Simulation summary

PBEsol gives Bi₂ZrO₅ in Cmc2₁ a lowest ω_opt(Γ) (< 0 if imaginary) of 61.65 cm⁻¹.
r2SCAN, with HSE06's ε∞ predicts that double perovskite LiLa₂RuO₆ has a maximum zone-center phonon frequency with LO-TO splitting of 689 cm⁻¹ and a birefringence in the static limit of 0.207.
r2SCAN+rVV10 gives SrTa₂S₆ in C2/m an elastic tensor component C44 of 12.0 GPa, an elastic tensor component C55 of 25.7 GPa, an elastic tensor component C66 of 22.3 GPa, an elastic tensor component C15 of 14.0 GPa, an elastic tensor component C25 of 5.1 GPa and an elastic tensor component C35 of -9.4 GPa.
r2SCAN+rVV10 gives In₂Te₃ (indium sesquitelluride) in P3̄m1 a principal component of the electric field gradient at the indium site of 4.73 ×10²¹ V/m², an asymmetry parameter of the electric field gradient at In of 0.00, an In NQCC (absolute value) of 88.3 MHz and a maximum indium nuclear quadrupole resonance (NQR) frequency of 14.7 MHz.
HSE06 predicts that the (21-34) surface of BaSrTeSe in R3m (ending in BaSrTeSe over BaSrTeSe, from the bulk band edges) has a surface electron affinity of 2.31 eV.
r2SCAN predicts that a (101) slab of CaY₃CuAu₃Si₄ in Cmcm has a WF of 3.74 eV.
r2SCAN+rVV10 with HSE06 band edges predicts that the N_Te defect in tetradymite (Bi₂Te₂S) has a (0/-1) charge transition level above the VBM of 0.00 eV and a (0/-1) charge transition level below the CBM of 0.78 eV.
r2SCAN+rVV10 predicts that the bcc W(110)/BaCu₂Se₂(001) interface has a shortest nearest-neighbour distance across the interface of 2.54 Å and an interfacial dipole of 0.00809 eV.